First-principles data

## trigonal NbS4Ta (P-3m1, no. 164)
r2SCAN+rVV10 results
width of the hyperbolic range of photon energy: 0.30 eV
chroma C*: 21
lightness L*: 68
redness a*: 0.00
yellowness b*: 21
least plasma energy over polarisations: 1.85 eV

## monoclinic Au2P3 (C2/m, no. 12)
r2SCAN results
width of the hyperbolic range of photon energy: 0.00 eV
chroma C*: 1
lightness L*: 73
redness a*: -1
yellowness b*: 0.00
share of sunlight that a flat surface absorbs: 57 %

## hexagonal Al4BMg (P6/mmm, no. 191)
r2SCAN results
width of the hyperbolic range of photon energy: 0.00 eV
chroma C*: 2
lightness L*: 88
redness a*: 2
yellowness b*: 1
least plasma energy over polarisations: 5.50 eV

## cubic NiPS (P213, no. 198)
r2SCAN results
width of the hyperbolic range of photon energy: 0.00 eV
chroma C*: 5
lightness L*: 72
redness a*: -1
yellowness b*: -5
least plasma energy over polarisations: 2.83 eV

## cubic InPt2Y (Fm-3m, no. 225)
r2SCAN results
width of the hyperbolic range of photon energy: 0.00 eV
chroma C*: 40
lightness L*: 84
redness a*: 2
yellowness b*: 40
least plasma energy over polarisations: 6.67 eV

## hexagonal Be2Zr (P6/mmm, no. 191)
r2SCAN+rVV10 results
width of the hyperbolic range of photon energy: 0.00 eV
chroma C*: 16
lightness L*: 75
redness a*: 6
yellowness b*: 15
least plasma energy over polarisations: 4.40 eV

## LiLaSn2 (Cmcm)
r2SCAN results
width of the hyperbolic range of photon energy: 0.00 eV
chroma C*: 3
lightness L*: 75
redness a*: 2
yellowness b*: -2
least plasma energy over polarisations: 1.70 eV

## tetragonal PdPrSi3 (I4mm, no. 107)
r2SCAN results
width of the hyperbolic range of photon energy: 0.00 eV
chroma C*: 1
lightness L*: 80
redness a*: 1
yellowness b*: 0.00
least plasma energy over polarisations: 3.07 eV

## 211 MAX phase AlCTa2
r2SCAN results
width of the hyperbolic range of photon energy: 0.00 eV
chroma C*: 5
lightness L*: 72
redness a*: 3
yellowness b*: 4
least plasma energy over polarisations: 2.48 eV

## tetragonal Al7PSr (I4mm, no. 107)
r2SCAN results
width of the hyperbolic range of photon energy: 0.00 eV
chroma C*: 1
lightness L*: 87
redness a*: 0.00
yellowness b*: -1
least plasma energy over polarisations: 3.19 eV

## rhombohedral In3Se4 (R-3m, no. 166)
r2SCAN+rVV10 results
width of the hyperbolic range of photon energy: 0.81 eV
chroma C*: 8
lightness L*: 60
redness a*: -3
yellowness b*: -8
least plasma energy over polarisations: 1.20 eV

## cubic CuGeLi2 (Fm-3m, no. 225)
r2SCAN results
width of the hyperbolic range of photon energy: 0.00 eV
chroma C*: 17
lightness L*: 77
redness a*: 10
yellowness b*: -13
least plasma energy over polarisations: 7.60 eV

## half-Heusler CoNbSb (F-43m, no. 216)
r2SCAN results
width of the hyperbolic range of photon energy: 0.00 eV
chroma C*: 7
lightness L*: 80
redness a*: -7
yellowness b*: 1
least plasma energy over polarisations: 3.02 eV

## rhombohedral BaHg5Mg4 (R-3m, no. 166)
r2SCAN+rVV10 results
width of the hyperbolic range of photon energy: 0.00 eV
chroma C*: 3
lightness L*: 92
redness a*: -3
yellowness b*: 2
least plasma energy over polarisations: 2.88 eV

## tetragonal AsNTh (P4/nmm, no. 129)
r2SCAN+rVV10 results
width of the hyperbolic range of photon energy: 1.99 eV
chroma C*: 38
lightness L*: 79
redness a*: 0.00
yellowness b*: 38
least plasma energy over polarisations: 1.12 eV

## tetragonal CRh5RuSc2 (I4mm, no. 107)
r2SCAN results
width of the hyperbolic range of photon energy: 0.00 eV
chroma C*: 7
lightness L*: 75
redness a*: -1
yellowness b*: -7
least plasma energy over polarisations: 4.92 eV